Compound, Space group, Theory, Unit cell volume (hexagonal axes) [Å³], Number of atoms in the cell
InHfS2, No. 160, DFT (r2SCAN), 284.2, 12